DFT results

| Crystal | Space group | Case | Theory | Computed minimum direct band gap [eV] |
|---|---|---|---|---|
| ScCdAsSe | R3m | with the lattice vectors of CdYAsSe | PBEsol0 | 3.039 |
| BiBa$_4$AsO$_8$ | Cmmm | with the lattice vectors of Ba$_4$BiSbO$_8$ | GW (G0W0@r2SCAN) | 3.126 |